Calculated properties

When ThCu₂P₂(0001) [P3̄m1]/MoTe₂(0001) [P6₃/mmc] is calculated with r²SCAN+rVV10 with HSE06 band edges, the valence offset (film less substrate) is 0.589 eV and the conduction offset (film less substrate) is -0.270 eV.
When F-43m CdS(100) on I-42d ZnSnAs2(100), fit 2 is calculated with r²SCAN+rVV10 with dielectric-dependent hybrid r²SCAN band edges (remark: not checked against measurements), the valence offset (film less substrate) is -1.46 eV and the conduction offset (film less substrate) is 0.51 eV.